DFT results

InHfTe<sub>2</sub> [No. 166] by PET-OMat-S (machine-learned potential) -> volume of the conventional unit cell (hexagonal axes) 402.6 Å³, number of formula units Z 3
Sr<sub>4</sub>BaN<sub>2</sub>Te<sub>2</sub> [No. 12] by DFT (PBEsol) -> volume of the conventional unit cell (Z = 2) 545.8 Å³
Mo<sub>9</sub>Se<sub>11</sub> [No. 63] by r2SCAN meta-GGA -> volume of the conventional unit cell 1785 Å³, number of formula units Z 4, volume per atom 22.31 Å³
Cs2NaMo3O9F3 [R3] by r2SCAN+rVV10 -> volume of the conventional unit cell (hexagonal axes, Z = 3) 868.9 Å³